Simulation summary

Na2HgO2 [I4/mmm], holes by r²SCAN+SOC → thermoelectric power (TEP) at 300 K with doping of 1e+18 per cubic centimetre 702 μV/K, thermoelectric power (TEP) at 300 K with doping of 1e+19 per cubic centimetre 505 μV/K, thermoelectric power (TEP) at 300 K with doping of 1e+20 per cubic centimetre 318 μV/K, thermoelectric power (TEP) at 300 K with doping of 1e+21 per cubic centimetre 171 μV/K
tin oxalate [#15], hole carriers by r²SCAN+SOC → thermoelectric power (TEP) at 300 K with doping of 1e+18 per cubic centimetre 728 μV/K, thermoelectric power (TEP) at 300 K with doping of 1e+19 per cubic centimetre 530 μV/K, thermoelectric power (TEP) at 300 K with doping of 1e+20 per cubic centimetre 332 μV/K, thermoelectric power (TEP) at 300 K with doping of 1e+21 per cubic centimetre 140 μV/K
ZrMgN₂ [#62], hole carriers by r²SCAN+SOC → thermoelectric power (TEP) at 300 K with doping of 1e+18 per cubic centimetre 450 μV/K, thermoelectric power (TEP) at 300 K with doping of 1e+19 per cubic centimetre 257 μV/K, thermoelectric power (TEP) at 300 K with doping of 1e+20 per cubic centimetre 96 μV/K, thermoelectric power (TEP) at 300 K with doping of 1e+21 per cubic centimetre 30 μV/K
RhNbGe [#62], hole carriers by r²SCAN+SOC (remark: The undoped crystal's own electrons and holes change the coefficient by 10 μV/K or more up to 10²¹ per cm³ at 300 K, up to 10²¹ at 600 K and up to 10²¹ at 900 K, and the second set's often at heavier doping and lower temperature too. Those values hang on the overlap, and on giving electrons and holes the same relaxation time. HSE06 gives these bands no gap) → thermoelectric power (TEP) at 300 K with doping of 1e+18 per cubic centimetre 17 μV/K, thermoelectric power (TEP) at 300 K with doping of 1e+19 per cubic centimetre 17 μV/K, thermoelectric power (TEP) at 300 K with doping of 1e+20 per cubic centimetre 18 μV/K, thermoelectric power (TEP) at 300 K with doping of 1e+21 per cubic centimetre 18 μV/K
RbHoSe2 [R-3m], holes by HSE06 hybrid DFT → thermoelectric power (TEP) at 300 K with doping of 1e+18 per cubic centimetre 536 μV/K, thermoelectric power (TEP) at 300 K with doping of 1e+19 per cubic centimetre 340 μV/K, thermoelectric power (TEP) at 300 K with doping of 1e+20 per cubic centimetre 160 μV/K, thermoelectric power (TEP) at 300 K with doping of 1e+21 per cubic centimetre 33 μV/K
ZnCu₂SiTe₂Se₂ [#42], mobile electrons by r²SCAN+SOC (remark: The undoped crystal's own electrons and holes change the coefficient by 10 μV/K or more up to 10¹⁸ per cm³ at 600 K and up to 10¹⁹ at 900 K, and the second set's often at heavier doping and lower temperature too. Those values hang on the gap, and on giving electrons and holes the same relaxation time. r2SCAN usually makes a gap too narrow. HSE06 gives these bands a gap of 0.85 eV) → thermoelectric power (TEP) at 300 K with doping of 1e+18 per cubic centimetre -321 μV/K, thermoelectric power (TEP) at 300 K with doping of 1e+19 per cubic centimetre -146 μV/K, thermoelectric power (TEP) at 300 K with doping of 1e+20 per cubic centimetre -51 μV/K
GaBa₂SbO [#11], mobile electrons by r²SCAN+SOC (remark: The undoped crystal's own electrons and holes change the coefficient by 10 μV/K or more up to 10¹⁸ per cm³ at 600 K and up to 10¹⁹ at 900 K, and the second set's often at heavier doping and lower temperature too. Those values hang on the gap, and on giving electrons and holes the same relaxation time. r2SCAN usually makes a gap too narrow. HSE06 gives these bands a gap of 0.51 eV) → thermoelectric power (TEP) at 300 K with doping of 1e+18 per cubic centimetre -339 μV/K, thermoelectric power (TEP) at 300 K with doping of 1e+19 per cubic centimetre -160 μV/K, thermoelectric power (TEP) at 300 K with doping of 1e+20 per cubic centimetre -57 μV/K, thermoelectric power (TEP) at 300 K with doping of 1e+21 per cubic centimetre -53 μV/K
InScLa₂O₆ [#14], mobile electrons by HSE06+SOC → thermoelectric power (TEP) at 300 K with doping of 1e+18 per cubic centimetre -439 μV/K, thermoelectric power (TEP) at 300 K with doping of 1e+19 per cubic centimetre -251 μV/K, thermoelectric power (TEP) at 300 K with doping of 1e+20 per cubic centimetre -120 μV/K, thermoelectric power (TEP) at 300 K with doping of 1e+21 per cubic centimetre -43 μV/K
4H-stannic sulfide [#186], mobile electrons by r²SCAN+SOC → thermoelectric power (TEP) at 300 K with doping of 1e+18 per cubic centimetre -490 μV/K, thermoelectric power (TEP) at 300 K with doping of 1e+19 per cubic centimetre -295 μV/K, thermoelectric power (TEP) at 300 K with doping of 1e+20 per cubic centimetre -122 μV/K, thermoelectric power (TEP) at 300 K with doping of 1e+21 per cubic centimetre -37 μV/K
InBi₃O₇ [#20], mobile electrons by r²SCAN+SOC (remark: The undoped crystal's own electrons and holes change the coefficient by 10 μV/K or more up to 10¹⁹ per cm³ at 300 K, up to 10²⁰ at 600 K and up to 10²¹ at 900 K, and the second set's often at heavier doping and lower temperature too. Those values hang on the gap, and on giving electrons and holes the same relaxation time. r2SCAN usually makes a gap too narrow. HSE06 gives these bands a gap of 0.39 eV) → thermoelectric power (TEP) at 300 K with doping of 1e+18 per cubic centimetre -217 μV/K, thermoelectric power (TEP) at 300 K with doping of 1e+19 per cubic centimetre -421 μV/K, thermoelectric power (TEP) at 300 K with doping of 1e+20 per cubic centimetre -294 μV/K, thermoelectric power (TEP) at 300 K with doping of 1e+21 per cubic centimetre -108 μV/K
RuPSe [P21/c], electrons by HSE06+SOC → thermoelectric power (TEP) at 300 K with doping of 1e+18 per cubic centimetre -562 μV/K, thermoelectric power (TEP) at 300 K with doping of 1e+19 per cubic centimetre -365 μV/K, thermoelectric power (TEP) at 300 K with doping of 1e+20 per cubic centimetre -178 μV/K, thermoelectric power (TEP) at 300 K with doping of 1e+21 per cubic centimetre -53 μV/K
germanium oxide [#40], mobile electrons by r²SCAN+SOC → thermoelectric power (TEP) at 300 K with doping of 1e+18 per cubic centimetre -402 μV/K, thermoelectric power (TEP) at 300 K with doping of 1e+19 per cubic centimetre -212 μV/K, thermoelectric power (TEP) at 300 K with doping of 1e+20 per cubic centimetre -68 μV/K